[GAM] AgNi3PdSn [R3m] (remark: doubtful: the cell and its end members may not have kept one structure): energy of mixing ΔE_mix (reference states: AgNi4Sn and AgPd4Sn, both in space group F-43m) = 20.13 meV/atom